Calculated properties

[DFT-r2SCAN] YPdAs [P63mc, #186]: mean atomic volume = 19.9 Å³ per atom
[r²SCAN+rVV10] SiO2(001) (I-42d)/cubic Ni(100) (remark: this method missed its lab check): total (electronic + ionic) dielectric constant of the film's bulk phase along the interface normal = 4.02, bulk high-frequency dielectric constant of the film material along the film normal = 2.21
[DFT-r2SCAN] Mg2LuAu2Ga2 [R-3m], on the lattice of Mg2ScAu2Ga2: D(E) averaged from about 0.2 eV below to about 0.2 eV above E_F = 0.320 states/eV per atom
[r²SCAN+D3(BJ)] Bi3ScS3Te3 [Pm, #6] (remark: doubtful): conduction-band effective mass = 0.31 m0
[DFT-r2SCAN] Ba2Rh12Si7 [P-6, #174]: interband part of Im ε(ω) at a photon energy of 3 eV = 12, interband part of Im ε(ω) at a photon energy of 5 eV = 6.2
[DFT-r2SCAN] V2Ru3Zn [P4/mmm, #123], -1.6% uniaxial strain along [001] (remark: without LO-TO splitting): highest phonon wavenumber at q = 0 (without LO–TO splitting) = 327 cm-1
[r²SCAN and HSE06] Ba2NbF8 [Cm]: elastic stiffness constant C44 = 34.4 GPa, elastic stiffness constant C55 = 35.4 GPa, elastic stiffness constant C66 = 37.3 GPa, elastic stiffness constant C15 = -8.8 GPa, elastic stiffness constant C25 = -2.4 GPa, elastic stiffness constant C35 = -6.8 GPa
[DFT-r2SCAN] AgZnAl6 [Amm2, #38]: dip position in the reflection spectrum = 540 nm, R_min at the reflectivity dip = 81 %